Simulation summary

At the r2SCAN with HSE06 band edges level, interstitial Hf in cubic Hf3N4 (atomic chemical potentials pinned by the products of host decomposition) (remark: further charges may be stable) shows an E_form (E_F at midgap) of 14.32 eV.

According to r2SCAN+rVV10 with HSE06 band edges, Sr incorporated on the Ag sublattice in tetragonal AgCd2InSe4 [No. 121] (Δμ at the growth limit of lowest defect ΔH_f) has an E_form (E_F at midgap) of 1.01 eV.

According to r2SCAN with HSE06 band edges, a La-on-Sr antisite defect in Ruddlesden-Popper SrLa2Al2O7 (Δμ at the growth limit of lowest defect ΔH_f) (remark: further charges may be stable) has an E_form (E_F at midgap) of -1.81 eV.

According to r2SCAN with HSE06 band edges, a Ga monovacancy in trigonal GaGeO3 [No. 162] (Δμ at the growth limit of lowest defect ΔH_f) has an E_form (E_F at midgap) of 6.92 eV.

According to r2SCAN with HSE06 band edges, an Al monovacancy in tetragonal ordered In0.5Al0.5P [No. 122] (Δμ at the growth limit of lowest defect ΔH_f) has an E_form (E_F at midgap) of 2.94 eV.

According to r2SCAN with HSE06 band edges, Tb incorporated on the Sr sublattice in monoclinic SrSi7N10 [No. 7] (Δμ at the growth limit of lowest defect ΔH_f) has an E_form (E_F at midgap) of 1.38 eV.

At the r2SCAN with HSE06 band edges level, As incorporated on the S sublattice in cubic Zn4P6N12S [No. 217] (atomic chemical potentials pinned by the products of host decomposition) shows an E_form (E_F at midgap) of 0.18 eV.

According to r2SCAN with HSE06 band edges, Tm incorporated on the Hg sublattice in tetragonal HgBeS2 [No. 122] (Δμ at the growth limit of lowest defect ΔH_f) (remark: further charges may be stable) has an E_form (E_F at midgap) of 1.09 eV.

At the r2SCAN+rVV10 with HSE06 band edges level, interstitial Ca in cubic Ca3AsCl3 [No. 221] (Δμ at the growth limit of lowest defect ΔH_f) (remark: further charges may be stable) shows an E_form (E_F at midgap) of -0.74 eV.

At the r2SCAN with HSE06 band edges level, interstitial O in tetragonal ordered Sn0.5Ge0.5O2 [No. 109] (Δμ at the growth limit of lowest defect ΔH_f) (remark: further charges may be stable) shows an E_form (E_F at midgap) of 3.65 eV.

At the r2SCAN with HSE06 band edges level, the H interstitial in orthorhombic ordered Sn0.75Ge0.25O2 [No. 71] (Δμ at the growth limit of lowest defect ΔH_f) shows an E_form (E_F at midgap) of -0.41 eV.

At the r2SCAN+rVV10 with HSE06 band edges level, Er incorporated on the Bi sublattice in orthorhombic Bi2Se2S [No. 62] (4c site (0.01, 0.25, 0.17), most favorable growth conditions for this defect) (remark: further charges may be stable) shows an E_form (E_F at midgap) of 0.46 eV.

At the r2SCAN with HSE06 band edges level, O on S's site in RhSnS [P21/c] (in the growth that favours it most) shows an E_form (E_F at midgap) of 2.06 eV.

At the r2SCAN with HSE06 band edges level, N incorporated on the O sublattice in tetragonal BaSm2PtO5 [No. 127] (Wyckoff site 8k, x = 0.36, y = 0.86, z = 0.26, growth conditions minimizing the defect formation energy) shows an E_form (E_F at midgap) of 2.91 eV.

According to r2SCAN with HSE06 band edges, a Cu monovacancy in tetragonal CuAl3As2Se2 [No. 115] (Δμ at the growth limit of lowest defect ΔH_f) has an E_form (E_F at midgap) of 0.03 eV.

At the r2SCAN with HSE06 band edges level, F incorporated on the O sublattice in monoclinic Li4InAsO6 [No. 5] (4c site (0.22, 0.01, 0.73), most favorable growth conditions for this defect) shows an E_form (E_F at midgap) of 0.39 eV.

According to r2SCAN+rVV10 with HSE06 band edges, N incorporated on the S sublattice in monoclinic InSbS [No. 12] (Δμ at the growth limit of lowest defect ΔH_f) has an E_form (E_F at midgap) of 2.57 eV.

At the r2SCAN with HSE06 band edges level, Al incorporated on the Ti sublattice in lithium niobate-type MgTiO3 (Δμ at the growth limit of lowest defect ΔH_f) (remark: further charges may be stable) shows an E_form (E_F at midgap) of 0.67 eV.

At the r2SCAN with HSE06 band edges level, Mg incorporated on the Be sublattice in wurtzite BeSe (Δμ at the growth limit of lowest defect ΔH_f) shows an E_form (E_F at midgap) of 0.67 eV.

According to r2SCAN+rVV10 with HSE06 band edges, interstitial Mo in 2H-MoSe2 (Δμ at the growth limit of lowest defect ΔH_f) (remark: further charges may be stable; The perfect crystal gains by a distortion that a defect or a carrier set off in another calculation, so it is probably unstable at 0 K, and these numbers are for the undistorted form) has an E_form (E_F at midgap) of 2.76 eV.

At the r2SCAN+rVV10 with HSE06 band edges level, the H interstitial in tetragonal AgAl3As2Te2 [No. 115] (Δμ at the growth limit of lowest defect ΔH_f) shows an E_form (E_F at midgap) of 1.20 eV.

According to r2SCAN+rVV10 with HSE06 band edges, C incorporated on the Sb sublattice in orthorhombic ordered Ga0.2Al0.8Sb [No. 44] (Wyckoff position 4d (0, 0.3, 0.75), growth conditions most favorable for the defect) has an E_form (E_F at midgap) of 1.28 eV.

At the r2SCAN with HSE06 band edges level, Li on Cu's site in Cu3PS4 [Pmn21] (site 2a at 0 0.15 0, in the growth that favours it most) (remark: further charges may be stable) shows an E_form (E_F at midgap) of 0.03 eV.

According to r2SCAN with HSE06 band edges, S incorporated on the As sublattice in cubic TaRuAs [No. 216] (Δμ at the growth limit of lowest defect ΔH_f) has an E_form (E_F at midgap) of 1.73 eV.